DFT results

* rhombohedral HfP2S6 in R3, no. 146: r2SCAN+rVV10 ab-plane effective electron mass 1.3 m_0, electron mass parallel to the c-axis 4.3 m_0
* orthorhombic Br2I2MgNa2 in Cmmm, no. 65: r2SCAN+rVV10 electron effective mass along [100] 0.49 m_0, electron mass parallel to the c-axis 0.50 m_0, b-axis electron effective mass 0.56 m_0
* triclinic C13H18BrNO2 in P-1, no. 2: r2SCAN+rVV10 electron effective mass along [100] 1.7 m_0
* monoclinic B2CaO6Pb2 in C2/m, no. 12: DFT (r2SCAN) me* at 6° from the (100) plane normal 0.33 m_0, electron effective mass me* at 6° from c 0.62 m_0, b-axis electron effective mass 0.68 m_0
* monoclinic C4H6NiO6 in P21/c, no. 14: r2SCAN+U+rVV10 effective mass of electrons at an angle of 8° to the crystallographic a axis 10 m_0, b-axis electron effective mass 30 m_0, electron effective mass at 8° from the normal to the ab plane 33 m_0
* monoclinic magnesium dimolybdate in P21/c, no. 14: DFT (r2SCAN) electron effective mass along [100] 1.5 m_0, b-axis electron effective mass 9.6 m_0, effective electron mass along c* 10 m_0
* rhombohedral CaPo2Sr in R-3m, no. 166: r2SCAN+rVV10 ab-plane effective electron mass 0.36 m_0, electron mass parallel to the c-axis 0.35 m_0
* tetragonal Br6Cs2CuMn in P4/nmm, no. 129: r2SCAN+U+rVV10 ab-plane effective electron mass 0.57 m_0, electron mass parallel to the c-axis 27 m_0
* C16H16O3 in P-1: r2SCAN+rVV10 electron effective mass at 5° from [10−1] 3.8 m_0, electron effective mass at 20° from [101] 27 m_0
* Nd2Mo4O15 in P-1: DFT (r2SCAN) electron effective mass me* at 9° from c 14 m_0, me* at 13° from the (100) plane normal 32 m_0
* CuAs2Cl in R3m: r2SCAN+rVV10 ab-plane effective electron mass 0.28 m_0, electron mass parallel to the c-axis 5.7 m_0
* K2BeSi4O10 in P21/c: DFT (r2SCAN) me* at 10° from the (100) plane normal 0.55 m_0, conduction-band effective mass normal to that direction 0.53 m_0